DFT results

Formula; Space group; Case; Method; Remark; Formation energy with Fermi level in mid gap [eV]
Li3SbO4; P2/c; Sb on Li's site, site 2e at 0 0.07 0.25, in the growth that favours it most; r2SCAN with HSE06 band edges; further charges may be stable; 1.36